Computed values

Task: estimate the r²SCAN+rVV10 result for Tl2BaCr2O8 (R-3m, rhombohedral).
Answer: unit cell volume (hexagonal axes, Z = 3) 619.3 Å³ and volume per atom 15.88 Å³

Q: What does DFT (r2SCAN) give for Fr2RbBiH2F4 (I4/mmm, tetragonal)?
A: The unit cell volume is 477.4 Å³ and the number of formula units Z is 2.

Q: What does r²SCAN+rVV10 give for AuSbO (P2_1/m, monoclinic)?
A: The unit cell volume (72 atoms) is 1371 Å³.

Task: estimate the r²SCAN+U result for CrP2O7 (P-1).
Answer: unit cell volume (20 atoms) 265.4 Å³ and volume per atom 13.27 Å³

Task: estimate the DFT (r2SCAN) result for Ga4PAs2Sb (Cm, monoclinic).
Answer: unit cell volume (16 atoms) 376.5 Å³

Q: What does PET-MAD-S 1.6 (machine-learned potential) give for Na2MgCl4 (Pbam, orthorhombic)?
A: The unit cell volume is 311.3 Å³ and the number of formula units Z is 2.

Q: What does DFT (r2SCAN) give for Ba3CrN3 (P6_3/m, hexagonal)?
A: The unit cell volume (14 atoms) is 328.0 Å³.

Q: What does DFT (r2SCAN) give for β-CuSe?
A: The unit cell volume (24 atoms) is 471.7 Å³.

Q: What does DFT (r2SCAN) give for YCo2Zn10 (Fmmm, orthorhombic)?
A: The unit cell volume is 754.5 Å³ and the number of atoms in the cell is 52.

Task: estimate the DFT (r2SCAN) result for Hf4ZnGe (P4/mcc, tetragonal).
Answer: unit cell volume 231.4 Å³, number of atoms in the cell 12 and volume per atom 19.28 Å³

Q: What does DFT (r2SCAN) give for CoB (Cmcm)?
A: The unit cell volume is 61.00 Å³, the number of formula units Z is 4 and the volume per atom is 7.625 Å³.

Task: estimate the WC result for β-PdCu.
Answer: unit cell volume 26.12 Å³ and number of atoms in the cell 2

Q: What does DFT (r2SCAN) give for Mn5FeGe3 (P6_3/mcm, hexagonal)?
A: The unit cell volume (Z = 2) is 248.9 Å³.

Q: What does DFT-LDA give for geversite (PtSb2)?
A: The unit cell volume (Z = 4) is 264.8 Å³ and the volume per atom is 22.06 Å³.

Task: estimate the DFT (r2SCAN) result for Ni5Ge (Cmmm, orthorhombic).
Answer: unit cell volume (Z = 2) 130.5 Å³ and volume per atom 10.87 Å³

Q: What does r²SCAN+rVV10 give for LaVF6 (R-3)?
A: The unit cell volume (hexagonal axes, 24 atoms) is 281.5 Å³.

Task: estimate the DFT (r2SCAN) result for KBC2N4 (I-42d, tetragonal).
Answer: unit cell volume 446.4 Å³ and number of formula units Z 4

Q: What does DFT (PBEsol) give for SnO2 (Fd-3m)?
A: The unit cell volume is 690.8 Å³, the number of atoms in the cell is 24 and the volume per atom is 28.79 Å³.

Task: estimate the DFT (PBEsol) result for Na2PdH5 (P4/mmm, tetragonal).
Answer: unit cell volume (Z = 1) 92.40 Å³ and volume per atom 11.55 Å³

Task: estimate the PBE+U result for BaLa2CoO5 (P4/mbm).
Answer: unit cell volume 282.2 Å³ and number of formula units Z 2

Q: What does DFT (PBEsol) give for TiSnSi2O8 (P3, trigonal)?
A: The unit cell volume is 232.2 Å³ and the number of formula units Z is 1.

Q: What does DFT (r2SCAN) give for W2VSi3 (Cm)?
A: The unit cell volume (12 atoms) is 168.0 Å³ and the volume per atom is 14.00 Å³.

Q: What does DFT (r2SCAN) give for Sc4As3Te (Cmmm, orthorhombic)?
A: The unit cell volume is 346.7 Å³ and the number of formula units Z is 2.

Q: What does DFT (PBEsol) give for Sn5CdSe6 (C2/m)?
A: The unit cell volume is 615.5 Å³ and the number of formula units Z is 2.

Task: estimate the DFT (r2SCAN) result for Ba3P2F4 (C2221).
Answer: unit cell volume 2524 Å³ and number of atoms in the cell 108

Q: What does DFT (r2SCAN) give for CuCrSe2 (R3m, rhombohedral)?
A: The unit cell volume (hexagonal axes, Z = 3) is 229.1 Å³.

Q: What does DFT (r2SCAN) give for ZrCu4ZnAl2 (R-3m, rhombohedral)?
A: The unit cell volume (hexagonal axes, Z = 3) is 337.4 Å³.

Q: What does PET-OMat-S (machine-learned potential) give for Ti5Mo3 (P4/mmm, tetragonal)?
A: The unit cell volume is 131.5 Å³, the number of atoms in the cell is 8 and the volume per atom is 16.44 Å³.

Task: estimate the PET-OMat-S+D3(BJ) (machine-learned potential) result for ZrNCl (R-3m).
Answer: unit cell volume (hexagonal axes, Z = 6) 308.6 Å³

Task: estimate the SevenNet-0 (machine-learned potential) result for ScNiGa5 (P4/mmm).
Answer: unit cell volume 116.2 Å³ and number of atoms in the cell 7

Task: estimate the DFT (PBE) result for ZrC (R3m, rhombohedral).
Answer: unit cell volume (hexagonal axes) 1080 Å³ and number of atoms in the cell 66

Task: estimate the OFR2 result for PtSe2 (P-3m1, trigonal).
Answer: unit cell volume 62.91 Å³ and number of formula units Z 1